First-principles data

PBEsol gives In4AlGaP4Sb2 in P1 (in the unit cell of In4AlGaAs4Sb2) a lowest zone-centre optic mode frequency (negative when imaginary) of 48.92 1/cm.